DFT results

According to r2SCAN+rVV10, rhombohedral PtCoO₂(0001) on monoclinic Lu₂WO₆(001) (remark: this method failed a lab check: work of separation) has a work of separation of 3.14 J m-2.
According to r2SCAN+rVV10, P31c Si3N4(10-10) on F-43m AlAs(110) has a work of separation of 2.17 J m-2, a shortest nearest-neighbor distance across the interface of 1.86 Å and an interface dipole (ID) of 1.58 eV.
According to r2SCAN+rVV10, Ca(111) on top of LaScO₃(100) (remark: this method failed a lab check: a work of adhesion's change between two substrates) has a work of separation of 1.25 J m-2, a work of adhesion (capped at twice the metal surface energy) of 1.12 J m-2 and a Young contact angle θ_Y of 0 degrees.
According to r2SCAN+rVV10, cubic PbSe(111) on rhombohedral TlSbTe₂(0001) has a work of separation of 0.797 J m-2, a shortest nearest-neighbor distance across the interface of 3.15 Å and an interface dipole (ID) of 0.0310 eV.
At the r2SCAN+rVV10 level, hexagonal CrSb(0001) on hexagonal AlN(112̄0) (remark: this method failed a lab check: work of separation) shows a work of separation of 2.16 J m-2.
According to r2SCAN+rVV10, orthorhombic CsO(011) on trigonal Nd₂O₂S(0001), coincidence cell 2 has a work of separation of 0.225 J m-2, a shortest nearest-neighbor distance across the interface of 3.34 Å and an interface dipole (ID) of -0.504 eV.
According to r2SCAN+rVV10, tetragonal TaRu(101) on hexagonal WN(0001) has a work of separation of 6.16 J m-2, a shortest nearest-neighbor distance across the interface of 2.41 Å and a contact potential difference of -0.620 eV.
At the r2SCAN+rVV10 level, tetragonal ZnGeAs₂(100) on tetragonal ZnSiAs₂(100), coincidence cell 3 shows a work of separation of 2.27 J m-2 and a distance between the closest film and substrate atoms of 2.35 Å.
According to r2SCAN+rVV10, tetragonal CoPt(100) on cubic Ho₂O₃(110) (remark: this method failed a lab check: work of separation) has a work of separation of 1.97 J m-2.
According to r2SCAN+rVV10, Fm-3m BaSe(100) on C2/c Y2GeO5(10-1) has a work of separation of 1.08 J m-2, a shortest nearest-neighbor distance across the interface of 2.55 Å and an interface dipole (ID) of -1.05 eV.
According to r2SCAN+rVV10, P-3m1 MgI2(0001) on P-3m1 MgCl2(0001) has a work of separation of 0.157 J m-2, a shortest nearest-neighbor distance across the interface of 3.77 Å and an interface dipole (ID) of -0.00388 eV.
According to r2SCAN+rVV10, cubic SrF₂(110) on tetragonal LaCuOS(102) has a work of separation of 0.698 J m-2, a shortest nearest-neighbor distance across the interface of 2.39 Å and an interface dipole (ID) of -1.22 eV.